Al3InLa2 [#69]; r2SCAN meta-GGA; main component Vzz of the EFG tensor at In: 1.37 ×10²¹ V/m²; EFG asymmetry (In): 0.11; magnitude of the In quadrupole coupling constant: 25.5 MHz; highest ν_NQR(In): 4.25 MHz
KHS4 [#2]; r²SCAN+rVV10; main component Vzz of the EFG tensor at K: -1.07 ×10²¹ V/m²; EFG asymmetry (K): 0.42; magnitude of the K quadrupole coupling constant: 1.56 MHz; highest ν_NQR(K): 0.800 MHz; main component Vzz of the EFG tensor at H: 1.60 ×10²¹ V/m²; EFG asymmetry (H): 0.24
Ga2Rh4CoFe [#123]; r2SCAN meta-GGA; main component Vzz of the EFG tensor at Fe: 0.27 ×10²¹ V/m²; EFG asymmetry (Fe): 0.00; main component Vzz of the EFG tensor at Rh: 1.09 ×10²¹ V/m²; EFG asymmetry (Rh): 0.72
InLa2NaS5 [#36]; r2SCAN meta-GGA; main component Vzz of the EFG tensor at Na: 0.095 ×10²¹ V/m²; EFG asymmetry (Na): 0.57; magnitude of the Na quadrupole coupling constant: 0.238 MHz; highest ν_NQR(Na): 0.126 MHz; main component Vzz of the EFG tensor at In: 9.64 ×10²¹ V/m²; EFG asymmetry (In): 0.34
CuNi2Sc5 [#140]; r2SCAN meta-GGA; main component Vzz of the EFG tensor at Ni: -4.08 ×10²¹ V/m²; EFG asymmetry (Ni): 0.08; magnitude of the Ni quadrupole coupling constant: 16.0 MHz; highest ν_NQR(Ni): 8.00 MHz; main component Vzz of the EFG tensor at Cu: 2.15 ×10²¹ V/m²; EFG asymmetry (Cu): 0.00
Zn2SnS4 [I-42m]; r2SCAN meta-GGA; main component Vzz of the EFG tensor at Zn: 0.38 ×10²¹ V/m²; EFG asymmetry (Zn): 0.00; magnitude of the Zn quadrupole coupling constant: 1.12 MHz; highest ν_NQR(Zn): 0.337 MHz; main component Vzz of the EFG tensor at Sn: -1.53 ×10²¹ V/m²; EFG asymmetry (Sn): 0.00
Cs4AgBr3 [Cmmm]; r²SCAN+rVV10; main component Vzz of the EFG tensor at Ag: -0.32 ×10²¹ V/m²; EFG asymmetry (Ag): 0.61
Cu4La3P4F2 [#139]; r2SCAN meta-GGA; main component Vzz of the EFG tensor at Cu: -0.58 ×10²¹ V/m²; EFG asymmetry (Cu): 0.29; magnitude of the Cu quadrupole coupling constant: 3.08 MHz; highest ν_NQR(Cu): 1.56 MHz; main component Vzz of the EFG tensor at F: 1.77 ×10²¹ V/m²; EFG asymmetry (F): 0.00
In2Zr4CP [#164]; r2SCAN meta-GGA; main component Vzz of the EFG tensor at In: -25.4 ×10²¹ V/m²; EFG asymmetry (In): 0.00; magnitude of the In quadrupole coupling constant: 474 MHz; highest ν_NQR(In): 79.0 MHz; main component Vzz of the EFG tensor at C: 0.06 ×10²¹ V/m²; EFG asymmetry (C): 0.00
CoCa2SbO6 [#14]; r²SCAN+U; main component Vzz of the EFG tensor at Ca: -2.32 ×10²¹ V/m²; EFG asymmetry (Ca): 0.12; magnitude of the Ca quadrupole coupling constant: 2.29 MHz; highest ν_NQR(Ca): 0.490 MHz; main component Vzz of the EFG tensor at Co: 18.3 ×10²¹ V/m²; EFG asymmetry (Co): 0.09
LaMg4Cu2 [Cmmm]; r2SCAN meta-GGA; main component Vzz of the EFG tensor at La: 6.73 ×10²¹ V/m²; EFG asymmetry (La): 0.04; magnitude of the La quadrupole coupling constant: 33.5 MHz; highest ν_NQR(La): 7.18 MHz; main component Vzz of the EFG tensor at Cu: -2.46 ×10²¹ V/m²; EFG asymmetry (Cu): 0.09
Ti2Li3NaO6 [#12]; r2SCAN meta-GGA; main component Vzz of the EFG tensor at Na: 0.77 ×10²¹ V/m²; EFG asymmetry (Na): 0.80; magnitude of the Na quadrupole coupling constant: 1.94 MHz; highest ν_NQR(Na): 1.07 MHz; main component Vzz of the EFG tensor at Ti: 1.50 ×10²¹ V/m²; EFG asymmetry (Ti): 0.22